Simulation summary

We ran r2SCAN+rVV10 on Na3TeCl7 (Cm) and found that its hull distance is 72 meV atom⁻¹, its cohesion energy is 2.84 eV atom⁻¹, its theoretical density is 2.46 g/cc and its SOC-corrected formation energy is -1.459 eV atom⁻¹. When WNbC2 (tungsten niobium carbide) (Pmm2) (keeping the WMoC2 lattice) is calculated with r²SCAN, the average nearest-neighbour interatomic distance is 2.174 angstrom and the ⟨d_NN⟩ (Nb site, 6-fold coordination) is 2.222 angstrom. When CuV3(PO4)4 (Pm) is calculated with r2SCAN+U shifted to the HSE06 gap, the computed energy difference ΔE (absorption onset minus band gap) is 0.20 eV, the threshold energy for direct absorption of 10 per micrometer is 1.92 eV, the direct optical absorption coefficient α at λ = 589 nm is 16 per μm and the photovoltaic efficiency limit of a 0.5 μm film from direct optical transitions is 23.0 %. We ran r²SCAN on BaSrCeZrO6 (P-1) and found that its hull distance is 37 meV atom⁻¹, its cohesion energy is 6.54 eV atom⁻¹ and its theoretical density is 5.92 g/cc.